DFT (r2SCAN) gives a (10-11)-oriented rhombohedral Sc4S surface (R-3m) (d_slab = 11.7 Å) a surface energy per unit area of 1.14 J/m².
DFT (r2SCAN) predicts that a (021)-oriented orthorhombic V4Mo3Tc surface (Pmmm) has a surface energy per unit area of 2.88 J/m².
HISS predicts that a (001)-oriented orthorhombic TaRh2 surface (Cmcm) (d_slab = 3.9 Å) (remark: doubtful: it includes the strain energy of another functional's geometry) has a surface energy per unit area of 2.77 J/m².
DFT (r2SCAN) gives the (0001) surface of Fe2Pt3Al (P-3m1) a surface energy per unit area of 1.35 J/m².